formula & symmetry & method & spectral reflectance R(λ) at 450 nm [%] & spectral reflectance R(λ) at 550 nm [%] & spectral reflectance R(λ) at 633 nm [%] & spectral reflectance R(λ) at 650 nm [%] \\
\hline
Rh6 Si1 Zn5 & Immm & r2SCAN & 50 & 50 & 49 & 49 \\
Cu9 Dy1 Mg2 & P63/mmc & r2SCAN & 60 & 66 & 77 & 79 \\
Cu3 Ga1 Sr1 & Imma & r2SCAN & 57 & 64 & 71 & 73 \\
Al1 Cu1 Sr2 & Amm2 & r2SCAN & 56 & 53 & 58 & 61 \\
Nb1 Ru3 V2 & P4/mmm & r2SCAN & 65 & 63 & 62 & 61 \\
Au2 Cu4 Ga1 & Cmmm & r2SCAN & 58 & 65 & 75 & 76 \\
Co2 Hf1 P2 & I4/mmm & r2SCAN & 47 & 47 & 53 & 54 \\
Ag1 Sn5 Sr2 & I4mm & r2SCAN & 66 & 65 & 63 & 64 \\
Cu1 La2 Rh1 & P21/m & r2SCAN & 51 & 50 & 53 & 53 \\
C4 Ni13 Sc4 & Cmmm & r2SCAN & 49 & 53 & 56 & 56 \\
B2 Ru1 W2 & Pnnm & r2SCAN & 55 & 60 & 62 & 62 \\
Li4 Pt1 & I4/m & r2SCAN & 53 & 68 & 76 & 76 \\
Ge2 Sc4 Sn1 & I-42d & r2SCAN & 46 & 48 & 50 & 49 \\
Y2Ir3Ge5 & Ibam & r2SCAN & 43 & 42 & 41 & 43 \\
As2 Nd1 Pd2 & I4/mmm & r2SCAN & 44 & 47 & 52 & 52 \\
Mn1 O6 Sc1 Sr2 & Fm-3m & r2SCAN+U & 15 & 11 & 9 & 9 \\
Au1 Mg1 Zn2 & Cmcm & r2SCAN & 77 & 79 & 77 & 78 \\
In2 Pd4 Y3 & C2/m & r2SCAN & 41 & 47 & 56 & 57 \\
CaCu2Sn & P63/mmc & r2SCAN & 45 & 46 & 55 & 57 \\
B2 Co3 Gd1 & P6/mmm & r2SCAN & 45 & 53 & 55 & 55 \\
Al1 Ga1 Ni1 Rh1 & Pmmm & r2SCAN & 47 & 46 & 50 & 50 \\
YbB2 & P6/mmm & r2SCAN & 42 & 41 & 47 & 50 \\
Ge8 Ir1 Sc4 & Pmm2 & r2SCAN & 53 & 53 & 54 & 54 \\
Cs2KPa2O7 & I4/mmm & r2SCAN & 8 & 8 & 8 & 8 \\